Compound  Space group  Theory  Remark  Magnetization M [Bohr magnetons per atom]
titanium diberyllide  P6/mmm, #191  r2SCAN  -  0.00
perovskite barium hafnium sulfide  -  r2SCAN  -  0.00
TlCd2GaTe4  Ama2, #40  r2SCAN  -  0.00
LiTaPt2  I4/mmm, #139  r2SCAN  -  0.00
Li3Fe(O2)3  R-3, #148  r2SCAN+U  -  0.00
Ag7Sn  P-6m2, #187  r2SCAN  -  0.00
ScFeCoSn  F-43m, #216  r2SCAN  -  0.00
CrTcO4  I4_1md, #109  r2SCAN+U  the magnetic order is undecided  0.17